Calculated properties

[HSE06+D3] POF3 (R3m): volume of the unit cell (hexagonal axes) = 249.4 Å³, number of formula units Z = 3
[SevenNet-0 (machine-learned potential)] Al3GaP2As2 (R3m, No. 160): cell volume (hexagonal axes) = 531.1 Å³, number of formula units Z = 3
[SG4] BaTl2W2O8 (R-3m): unit cell volume (hexagonal axes, Z = 3) = 704.5 Å³
[DFT (r2SCAN)] ordered BaPdTe0.75Se0.25 (Imm2, No. 44): volume of the conventional unit cell (24 atoms) = 683.8 Å³
[DFT (r2SCAN)] cubic AlF3: unit cell volume = 46.38 Å³, number of atoms in the cell = 4, volume per atom = 11.59 Å³
[MACE-MPA-0 (machine-learned potential)] AgInSe2 (R-3m): volume of the unit cell (hexagonal axes) = 276.7 Å³, number of formula units Z = 3, volume per atom = 23.05 Å³
[DFT (r2SCAN)] ZrHf4Sc3N8 (R-3m, No. 166): unit cell volume (hexagonal axes) = 554.4 Å³, number of formula units Z = 3
[r²SCAN+rVV10] C6H8F5NS (P-1): cell volume = 409.1 Å³, number of atoms in the cell = 42
[MACE-MPA-0 (machine-learned potential)] VPt3 (Pm-3m): unit cell volume (4 atoms) = 60.43 Å³
[r²SCAN+U] SrMoF5 (C2/c): unit-cell volume (Z = 4) = 491.7 Å³
[DFT (r2SCAN)] Mn5S8 (P-3m1): unit cell volume (13 atoms) = 245.4 Å³
[DFT-PBEsol] SiS2 (P6_322, No. 182): cell volume V (Z = 4) = 332.4 Å³
[DFT (r2SCAN)] YbCrPoO6 (P-31c): unit-cell volume = 227.3 Å³, number of atoms in the cell = 18
[DFT-PBE] ordered ZnSe0.5Te0.5 (P-4m2, No. 115): unit cell volume = 105.8 Å³, number of atoms in the cell = 4
[PET-MAD-S 1.6 (machine-learned potential)] ordered Cd0.5Zn0.5S0.75Se0.25 (Pmm2, No. 25): cell volume V (8 atoms) = 184.7 Å³
[hybrid DFT (HSE06)] wurtzite MgSe: cell volume V = 105.5 Å³, number of formula units Z = 2
[MACE-MPA-0 (machine-learned potential)] α-PbO2-type SnO2 (Pbcn): cell volume V (Z = 4) = 147.4 Å³
[r²SCAN+rVV10] Zr2Pd4ZnAl (P-3m1): unit cell volume = 134.8 Å³, number of formula units Z = 1
[DFT (r2SCAN)] wurtzite BP (P63mc): unit cell volume = 46.69 Å³, number of atoms in the cell = 4, volume per atom = 11.67 Å³
[r²SCAN+D3(BJ)] CO (Pnma): cell volume V (Z = 4) = 158.1 Å³
[DFT (r2SCAN)] Au12Na5 (I-4m2, No. 119): unit cell volume = 717.1 Å³, number of formula units Z = 2
[MACE-MPA-0 (machine-learned potential)] Nb2Ta3Te4 (Cm, No. 8): conventional cell volume = 388.0 Å³, number of atoms in the cell = 18, volume per atom = 21.55 Å³
[SevenNet-0 (machine-learned potential)] c-Si: unit-cell volume (8 atoms) = 163.1 Å³, volume per atom = 20.38 Å³
[DFT (LDA)] Sn3Ge2Si3 (Cm): unit cell volume = 396.6 Å³, number of formula units Z = 2, volume per atom = 24.79 Å³